Simulation summary

When R-3m RbLaO2(0001) on I4/mmm CaO2(001) is calculated with r2SCAN+rVV10, the work of separation is 0.21 J/m², the shortest distance across is 3.04 Å and the interface dipole is -0.34 eV. We ran r2SCAN+rVV10 on P6322 Ni3N(10-11) on R-3m MgCN2(11-20) (remark: this method failed a lab check: work of separation) and found that its work of separation is 1.25 J/m². We ran r2SCAN+rVV10 on the trigonal CaMg₂Sb₂(0001)/rhombohedral Sb₂Te₂Se(0001) interface, lattice match 2 and found that its work of separation is 0.390 J/m², its shortest distance across is 3.07 Å and its interface dipole is -0.0176 eV. When Pmmn TaNi3(010) on I-42m Cu2CdGeTe4(001) is calculated with r2SCAN+rVV10 (remark: this method failed a lab check: work of separation), the work of separation is 3.09 J/m². We ran r2SCAN+rVV10 on the hexagonal PdTe(101̄1)/orthorhombic In₄Te₃(100) interface (remark: this method failed a lab check: work of separation) and found that its work of separation is 1.09 J/m². We ran r2SCAN+rVV10 on the tetragonal BaNb₇O₉(001)/cubic ScS(100) interface and found that its work of separation is 1.23 J/m², its shortest distance across is 2.16 Å and its contact potential is 0.13 eV. When the Cu₂Cl(OH)₃ homobilayer is calculated with r2SCAN+rVV10, the work of separation is 0.694 J/m², the shear stiffness is 39.9 GPa/nm and the gap between the layers' outermost nuclei is 1.491 Å. When P6/mmm CoSn(10-10) on Cmcm KCuO2(110) is calculated with r2SCAN+rVV10 (remark: this method failed a lab check: work of separation), the work of separation is 0.60 J/m². We ran r2SCAN+rVV10 on Fdd2 PtF4(010) on P4/nmm PbClF(001), fit 2 and found that its work of separation is 0.494 J/m², its shortest distance across is 2.30 Å and its interface dipole is 2.66 eV. We ran r2SCAN+rVV10 on the tetragonal CaHI(001)/tetragonal Ba₃In₂O₆(001) interface and found that its work of separation is 0.277 J/m², its shortest distance across is 3.74 Å and its interface dipole is -0.0235 eV. We ran r2SCAN+rVV10 on the rhombohedral Bi(0001)/hexagonal MoS₂(0001) interface (remark: this method failed a lab check: work of separation) and found that its work of separation is 0.31 J/m². When the hexagonal Ti₃Se₄(112̄0)/orthorhombic BaGeO₃(001) interface is calculated with r2SCAN+rVV10 (remark: this method failed a lab check: work of separation), the work of separation is 0.58 J/m². We ran r2SCAN+rVV10 on P4/nmm WO3(001) on Fm-3m CdO(100) and found that its work of separation is 0.372 J/m², its shortest distance across is 2.43 Å and its interface dipole is 1.73 eV. When the hexagonal CuI(0001)A/hexagonal WS₂(0001) interface is calculated with r2SCAN+rVV10, the work of separation is 0.301 J/m², the shortest distance across is 2.29 Å and the interface dipole is 0.571 eV. We ran r2SCAN+rVV10 on Ag(111)/SrF₂(110) (remark: this method failed a lab check: a work of adhesion's change between two substrates) and found that its work of separation is 0.41 J/m², its work of adhesion (at most twice the metal's surface energy) is 0.41 J/m² and its contact angle is 132 degrees. We ran r2SCAN+rVV10 on F-43m GaN(110) on Pm-3m SrTiO3(110) and found that its work of separation is 1.52 J/m², its shortest distance across is 1.85 Å and its interface dipole is 0.87 eV.